Calculated properties

According to r2SCAN+rVV10, a-Hf$_{0.91}$Ti$_{0.09}$O$_{2}$ (remark: a learned potential made the glass) has a dens. of 8.885 g/cm^3, a Young's modulus E of 150 GPa, an average coordination number of the cations of 6.27, a mean bond length ⟨d⟩ of 2.086 Å and a formation energy relative to the pure elements of -3.69 eV per atom.

According to r2SCAN+rVV10, amorphous Si70Zn30 oxide (remark: a learned potential made the glass) has a mass density ρ$_{m}$ of 2.89 g/cm^3.